Crystal & Symmetry & Method & Result \\
\hline
orthorhombic NbLa$_{2}$O$_{5}$ & Pnma & r²SCAN & 5d orbital population per La atom (occupied states) 1.1; mean energy of the filled lanthanum 5d states measured from the Fermi level -5.69 eV; 4f orbital population per La atom (occupied states) 0.2; mean energy of the filled lanthanum 4f states measured from the Fermi level -4.61 eV; 4d orbital population per Nb atom (occupied states) 2.8; mean energy of the filled niobium 4d states measured from the Fermi level -5.76 eV \\
tetragonal RuNi$_{2}$Zr$_{3}$ & P4/mmm & r²SCAN & 4d orbital population per Zr atom (occupied states) 3.1; mean energy of the filled zirconium 4d states measured from the Fermi level -2.63 eV; 3d orbital population per Ni atom (occupied states) 8.8; mean energy of the filled nickel 3d states measured from the Fermi level -2.23 eV; 4d orbital population per Ru atom (occupied states) 7.4; mean energy of the filled ruthenium 4d states measured from the Fermi level -2.84 eV \\